DFT results

Formula  Theory  Remark  Result
InOF(100)/AgGaS2(110) interface  r²SCAN+rVV10  -  work of separation 1.53 J m-2; shortest film–substrate distance 1.94 Å; interfacial dipole shift 0.494 eV
Ti2GaN(10-10)/InGaO3(0001) interface  r²SCAN+rVV10  this method failed a lab check: work of separation  work of separation 1.60 J m-2
Cu2CdSiTe4(001)/CaTe(100) interface  r²SCAN+rVV10  -  work of separation 0.61 J m-2; shortest film–substrate distance 2.77 Å; interfacial dipole shift 0.64 eV
Sn2S3(001)/Bi2Te3(0001) interface  r²SCAN+rVV10  -  work of separation 0.232 J m-2; shortest film–substrate distance 3.59 Å; interfacial dipole shift 0.184 eV
film of Ni(111) on YVO4(110) (zircon structure)  r²SCAN+rVV10  this method failed a lab check: a work of adhesion's change between two substrates  work of separation 1.11 J m-2; work of adhesion W_ad (at most 2γ_metal) 1.11 J m-2; contact angle θ 123 degrees
F-43m InAs(110) on Fm-3m Cs2SnCl6(110)  r²SCAN+rVV10  -  work of separation 0.131 J m-2; shortest film–substrate distance 3.44 Å; interfacial dipole shift 0.0362 eV
Nb2B3(010)/CuSbS2(001) interface  r²SCAN+rVV10  this method failed a lab check: work of separation  work of separation 2.71 J m-2
TbHg(110)/Bi2Ru2O7(110) interface  r²SCAN+rVV10  -  work of separation 4.52 J m-2; shortest film–substrate distance 2.07 Å; work function difference (film minus the substrate) -0.982 eV
orthorhombic CsPbBr3(010)/BaSnO3(100) interface  r²SCAN+rVV10  -  work of separation 1.24 J m-2; shortest film–substrate distance 2.65 Å; interfacial dipole shift 1.62 eV
Ta4AlC3(0001)/Co2FeAl(111) interface  r²SCAN+rVV10  -  work of separation 4.66 J m-2; shortest film–substrate distance 2.34 Å; work function difference (film minus the substrate) 0.388 eV
InGaP2(100) [zincblende (110)]/SnO2(110) interface, fit 3  r²SCAN+rVV10  -  work of separation 1.44 J m-2; shortest film–substrate distance 1.66 Å; interfacial dipole shift -0.828 eV
film of Cd(0001) on YAlO3(100) (orthorhombic perovskite structure)  r²SCAN+rVV10  this method failed a lab check: a work of adhesion's change between two substrates  work of separation 0.72 J m-2; work of adhesion W_ad (at most 2γ_metal) 0.72 J m-2; contact angle θ 56 degrees
RuSi(110)/AlInP2(112) [zincblende (110)] interface  r²SCAN+rVV10  -  work of separation 1.86 J m-2; shortest film–substrate distance 2.17 Å; interfacial dipole shift 0.42 eV
F-43m AlP(110) on Pn-3m SiC2N4(110)  r²SCAN+rVV10  -  work of separation 0.45 J m-2; shortest film–substrate distance 1.86 Å; interfacial dipole shift 0.63 eV
Cmcm CaPtO3(110) on F-43m InP(110)  r²SCAN+rVV10  -  work of separation 2.08 J m-2; shortest film–substrate distance 1.62 Å; interfacial dipole shift 1.30 eV
NiSi2(110)/Ba4As2O(001) interface  r²SCAN+rVV10  this method failed a lab check: work of separation  work of separation 0.855 J m-2
WSe2(0001)/AgCoO2(0001) interface  r²SCAN+rVV10  -  work of separation 0.920 J m-2; shortest film–substrate distance 2.43 Å; interfacial dipole shift 0.0149 eV
P21/c Mg3P2O8(011) on Pnma BaCu2Se2(001)  r²SCAN+rVV10  -  work of separation 0.502 J m-2; shortest film–substrate distance 1.95 Å; interfacial dipole shift 0.0492 eV
InN(0001)A/BaNiF6(11-20) interface  r²SCAN+rVV10  -  work of separation 1.33 J m-2; shortest film–substrate distance 2.12 Å
tetragonal GeO2(100)/AlTaO4(001) interface  r²SCAN+rVV10  -  work of separation 2.55 J m-2; shortest film–substrate distance 1.86 Å; interfacial dipole shift 1.18 eV
cubic ZrO2(111)/InSe(0001) (P-6m2) interface  r²SCAN+rVV10  -  work of separation 0.26 J m-2; shortest film–substrate distance 3.22 Å; interfacial dipole shift 0.01 eV
Pm-3n Nb3Sn(100) on I4/mmm MoSi2(001)  r²SCAN+rVV10  -  work of separation 4.00 J m-2; shortest film–substrate distance 2.41 Å; work function difference (film minus the substrate) -1.04 eV
tetragonal HfO2(101)/Sb2TeSe2(0001) interface  r²SCAN+rVV10  -  work of separation 0.32 J m-2; shortest film–substrate distance 3.25 Å
W5Si3(100)/TiSi2(010) (Cmcm) interface  r²SCAN+rVV10  -  work of separation 3.49 J m-2; shortest film–substrate distance 2.45 Å; work function difference (film minus the substrate) 0.47 eV